{"formula": "Ru(0001)/Y2SiO5(−111)", "xc": "r2SCAN+rVV10", "equilibrium interfacial distance d_0 [Å]": 2.12}
{"formula": "ThCoSi3", "sg": "I4mm", "xc": "DFT (r2SCAN)", "net magnetization [μ_B/atom]": 0.0}
{"formula": "YNbN2", "sg": "P63/mmc", "xc": "PET-OMat-S (machine-learned potential)", "B_0 [GPa]": 215}
{"formula": "Nb2Sn", "sg": "I4/mmm", "case": "neutral Sn vacancy, 27-atom cell", "xc": "DFT-PBEsol", "density of states within about 0.4 eV of the Fermi energy [states/eV per atom]": 0.738}
{"formula": "ordered In0.75Ga0.25P", "sg": "P-43m, no. 215", "xc": "Meep, on r2SCAN with the gap of HSE06", "wire-grid polarisation extinction ratio for 193 nm light [dB]": 23.3, "193 nm transmittance as a wire-grid polarizer [%]": 37}
{"formula": "film of cubic CdTe(100) on tetragonal ZnSnSb2(100), fit 3", "xc": "r2SCAN+rVV10", "remark": "not checked against measurements", "barrier height for holes going from CdTe to ZnSnSb2 [eV]": -1.06, "barrier height for electrons going from ZnSnSb2 to CdTe [eV]": -0.19}
{"formula": "4H-SiC", "case": "P_C-P_C complex", "xc": "DFT (r2SCAN)", "binding energy of the complex (P_C^{•} + P_C^{•} -> (P_C–P_C)^{••}, positive if bound) [eV]": -0.47}
{"formula": "SnS2", "sg": "R-3m, no. 166", "case": "+4.5% [1-100] uniaxial strain", "xc": "HSE06+D3(BJ)", "mean atomic volume [A^3/atom]": 22}
{"formula": "wurtzite ZnO", "sg": "P6_3mc, no. 186", "case": "V_O-Cl_O complex", "xc": "hybrid DFT (HSE06)", "binding energy of the complex (Cl_O^{•} + V_O^{••} -> (Cl_O–V_O)^{•••}, positive if bound) [eV]": -0.78, "binding energy of the complex (Cl_O^{•} + V_O^{×} -> (Cl_O–V_O)^{•}, positive if bound) [eV]": 0.10}
{"formula": "ordered Ta0.5Nb0.5I3Br", "sg": "C2, no. 5", "case": "-1.5% [010] uniaxial strain", "xc": "MN12-SX", "calculated direct band gap [eV]": 0.925}
{"formula": "CoAl2S4", "sg": "I4_1/amd, no. 141", "xc": "DFT (LDA)", "remark": "not the ground state", "largest single-site spin moment (m_max) [μ_B]": 2.303}
{"formula": "B1 CsF", "case": "holes", "xc": "r2SCAN + SOC", "600 K Seebeck coefficient when doped to 1e+18 carriers per cubic centimeter [μV K⁻¹]": 855, "600 K Seebeck coefficient when doped to 1e+19 carriers per cubic centimeter [μV K⁻¹]": 657, "600 K Seebeck coefficient when doped to 1e+20 carriers per cubic centimeter [μV K⁻¹]": 459, "600 K Seebeck coefficient when doped to 1e+21 carriers per cubic centimeter [μV K⁻¹]": 266}
{"formula": "Cu5Al2Te7", "sg": "C2", "xc": "r2SCAN+rVV10", "calculated band gap with SOC [eV]": 0.00}
{"formula": "NbCrAlC", "sg": "P6_3mc, no. 186", "xc": "DFT (r2SCAN)", "(ρλ)_max (worst transport axis) [×10⁻¹⁶ Ω m²]": 55.2}
{"formula": "Ba6N3IBr2", "sg": "P-3m1, no. 164", "xc": "r2SCAN+rVV10", "minimum barium–nitrogen bond distance d_min [Å]": 2.79, "minimum barium–bromine bond distance d_min [Å]": 3.43, "minimum barium–iodine bond distance d_min [Å]": 3.62}
{"formula": "Ce2RhIn8", "sg": "P4/mmm, no. 123", "xc": "DFT (r2SCAN)", "mean α_L (1000 K) [ppm/°C]": 14.4}
{"formula": "NdNiRu", "sg": "Imma", "xc": "DFT (r2SCAN)", "mean atomic volume [A^3/atom]": 17}
{"formula": "Ga4SnS7", "sg": "Pc, no. 7", "case": "point defect Mg_Ga, Wyck. 2a, frac. coords. 0.5 0.07 0.0", "xc": "hybrid DFT (HSE06)", "E(+/0) - E_VBM [eV]": 0.64, "E_CBM - E(+/0) [eV]": 2.60, "E(0/-) - E_VBM [eV]": 0.66, "E_CBM - E(0/-) [eV]": 2.58}
{"formula": "La2Zn5In3", "sg": "Ibam, no. 72", "xc": "DFT (r2SCAN)", "number of electrons in occupied 5d states per La atom": 2.5, "La 5d-band center vs. E_F (occupied states) [eV]": -1.89, "number of electrons in occupied 4f states per La atom": 0.1, "La 4f-band center vs. E_F (occupied states) [eV]": -1.36, "number of electrons in occupied 3d states per Zn atom": 10, "Zn 3d-band center vs. E_F (occupied states) [eV]": -7.46}
{"formula": "PtZnSi", "sg": "Pnma, no. 62", "xc": "DFT (r2SCAN)", "Pt 5d partial density of states at the Fermi level per eV per Pt atom": 0.22, "Zn 3d partial density of states at the Fermi level per eV per Zn atom": 0.009, "Si 3p partial density of states at the Fermi level per eV per Si atom": 0.40}
{"formula": "AgTe3", "sg": "Im-3m, no. 229", "xc": "r2SCAN+rVV10", "root-mean-square displacement of Ag along one axis at 0 K [Å]": 0.053, "root-mean-square displacement of Te along one axis at 0 K [Å]": 0.042}
{"formula": "Ca2Mg(PO4)2·2H2O", "sg": "P-1, no. 2", "xc": "DFT (r2SCAN)", "rms displacement of Ca along the a axis at 298 K [Å]": 0.084, "rms displacement of Ca along the b axis at 298 K [Å]": 0.084, "298 K rms displacement ⟨u_c²⟩^(1/2) of calcium atoms [Å]": 0.098, "rms displacement of Mg along the a axis at 298 K [Å]": 0.082, "rms displacement of Mg along the b axis at 298 K [Å]": 0.080, "298 K rms displacement ⟨u_c²⟩^(1/2) of magnesium atoms [Å]": 0.078}
{"formula": "In4N3P", "sg": "P3m1", "case": "Ga substituting for In (site 2 of 4), 1 in 16", "xc": "r2SCAN+SOC", "remark": "doubtful: it includes the strain energy of another functional's geometry", "substitution energy [eV]": -0.1}
{"formula": "amorphous In71Ga19Si10 oxide", "xc": "r2SCAN+rVV10", "remark": "a learned potential made the glass; this method failed its lab check; its conductivities tend to be low", "Allen-Feldman thermal conductivity at 100 K [W/m-K]": 0.422, "Allen-Feldman thermal conductivity at 150 K [W/m-K]": 0.548, "Allen-Feldman thermal conductivity at 200 K [W/m-K]": 0.634, "Allen-Feldman thermal conductivity at 250 K [W/m-K]": 0.692, "Allen-Feldman thermal conductivity at 400 K [W/m-K]": 0.781, "Allen-Feldman thermal conductivity at 500 K [W/m-K]": 0.807}
{"formula": "CsTlFe2Cl8", "sg": "C2/m, no. 12", "xc": "r2SCAN+U+rVV10", "EFG V_zz (Fe) [×10²¹ V/m²]": -1.82, "(V_xx − V_yy)/V_zz at the Fe site": 0.24}
{"formula": "Zr3.75Ti1.25Ge3", "sg": "P6_3/mcm, no. 193", "case": "substitutionally disordered alloy", "xc": "DFT (r2SCAN)", "mixing energy [meV atom⁻¹]": 28.6, "regular-solution coefficient of the mixing energy [eV per shared site]": 0.244, "density [g/cm³]": 6.79, "relative excess volume V^E/V_Vegard [%]": 0.6}
{"formula": "AlCo3Pt2", "sg": "P2/m", "xc": "DFT-PBEsol", "net magnetization [μ_B/atom]": 0.7}
{"formula": "Y3Ni4P4", "sg": "Immm", "xc": "DFT (r2SCAN)", "absorptive part of the interband relative permittivity at 3 eV": 9.6, "absorptive part of the interband relative permittivity at 5 eV": 8.1}
{"formula": "TaTe3", "sg": "Cmcm, no. 63", "xc": "PBEsol + SOC", "square root of the mean-square Fermi velocity [×10⁶ m/s]": 0.44, "logarithmic moment ω_ln of the Eliashberg function [meV]": 11, "Allen–Dynes root-mean-square phonon frequency ω_2 [meV]": 14, "Eliashberg function moment 2∫ω α²F(ω) dω [meV²]": 71, "median phonon energy weighted by α²F(ω)/ω [meV]": 12, "ħω_max [meV]": 24}
{"formula": "CuC2N3", "sg": "Cmcm, no. 63", "case": "(001) biaxial strain, ε = -2%", "xc": "vdW-DF3-opt1", "remark": "doubtful: it relaxed to a cell whose proportions differ from the given one's by over 8%", "energy difference ΔE with respect to the unstrained lattice [meV atom⁻¹]": 2.016, "average in-plane stress (tensile positive) [GPa]": -0.794}
{"formula": "K2Pd(SO4)2", "sg": "P-1, no. 2", "case": "temperature: 300 K", "xc": "DFT (r2SCAN)", "cutoff frequency for 90% of the phonon heat transport in 100 nm grains [1/cm]": 307}
{"formula": "ErSb in contact with Si(100)", "xc": "DFT (r2SCAN)", "γ_int [J m⁻²]": 1.03}